Simulation summary

- L12 PtPd$_3$: GGA-PBEsol aggregate shear-wave velocity V$_S$ 2.002 km/s, θ$_D$ from the mean sound velocity 275.2 K
- GeCrTe3 in R-3, sheet, 1 layer: PBE+D3(BJ) energy of cleavage 0.44 J m⁻²
- SnCdSiSe$_4$ in No. 82: r2SCAN+rVV10 net magnetic moment μ 0.00 μB/atom
- zinc-blende GaP in No. 216: PET-OMAD-S (machine-learned potential) H$_V$ (empirical estimate) 6.795 GPa, polycrystalline longitudinal elastic wave velocity v$_l$ 5.769 km/s, aggregate shear-wave velocity V$_S$ 3.289 km/s, θ$_D$ from the mean sound velocity 400.3 K [experiment: Knoop hardness 950 kgf/mm² (zinc-blende), longitudinal speed of sound 6.33 km/s, transverse speed of sound 3.75 km/s, Debye temperature 446 K (sphalerite)]
- MoO$_3$-II in No. 11, sheet, 1 layer: vdW-DF2 energy of cleavage 0.39 J m⁻²
- CrCs$_2$Se$_2$ in No. 63: GGA-PBE highest magnetic moment on any atom 3.28 μ_B, μ_0M_s 0.00 T, ferromagnetic stabilization energy relative to the lowest competing magnetic order -101 meV per magnetic atom
- matlockite-type YOCl: HSE static relative permittivity 17.9
- Ga$_2$BP$_3$ in No. 9: PET-OMAD-S (machine-learned potential) lowest ω$_{opt}$(Γ) (< 0 if imaginary) 94.50 1/cm